Calculations on cubic GdO6Ra2Ta (Fm-3m) with DFT-r2SCAN yield a highest NQR transition frequency for O of 0.072 MHz.
Calculations on Ba2YReO6 (Fm-3m) with DFT-r2SCAN yield a highest NQR transition frequency for O of 0.422 MHz.
Calculations on cubic K2MgO6Pu (Fm-3m) with DFT-r2SCAN yield a highest NQR transition frequency for O of 1.03 MHz.
With r2SCAN+rVV10, we obtain for cubic Br6Fr2LiY (Fm-3m) a highest NQR transition frequency for Br of 39.6 MHz.
Calculations on tetragonal CoFeSi2Y2 (P-4m2) with DFT-r2SCAN yield a highest NQR transition frequency for Co of 5.60 MHz, an EFG tensor eigenvalue V_zz for Si of -0.86 ×10²¹ V/m² and an EFG asymmetry parameter η at the Si site of 0.82.
With r2SCAN+rVV10, we obtain for cubic AgBr6Fr2Lu (Fm-3m) a highest NQR transition frequency for Br of 57.9 MHz.
With DFT-r2SCAN, we obtain for tetragonal B2CaCo2N (I4/mmm) a highest NQR transition frequency for N of 0.320 MHz.